Simulation summary

DFT-HSE06 gives Pr2(I2O6)(IO3)4 (space group P21/c) (remark: 4f levels left out) a theoretical energy band gap of 4.9 eV.
DFT-r2SCAN predicts that ErMnNi4 (space group F-43m) has an unscreened free-electron (Drude) plasma energy of 3.64 eV, a ħω of the lowest plasmon of 9.84 eV, a negative of the ratio of the real to the imaginary part of the permittivity at 633 nm of 0.55, an α_s (opaque sample) of 35 %, a T_vis of a 10 nm film of 24 % and a mean imaginary dielectric constant ε₂ due to interband transitions at wavelengths of 800 to 2500 nm of 52.
DFT-r2SCAN predicts that Pt2SnSb3 (space group Pm) has a stiffness coefficient c44 of 39.3 GPa, a stiffness coefficient c55 of 76.0 GPa, a stiffness coefficient c66 of 64.9 GPa, a stiffness coefficient c15 of -0.1 GPa, a stiffness coefficient c25 of 1.4 GPa and a stiffness coefficient c35 of 0.8 GPa.
r2SCAN+U+rVV10 shifted to the HSE06 gap gives K2NiCl5 (space group I4mm) a theoretical onset–gap separation (E_onset − E_gap) of 0.07 eV, a threshold energy for direct absorption of 10 per micrometer of 1.52 eV, a linear absorption coefficient (direct transitions, 589 nm) of 21 per μm and a theoretical maximum power conversion efficiency of a 0.5 μm thick solar cell from direct absorption of 30.7 %.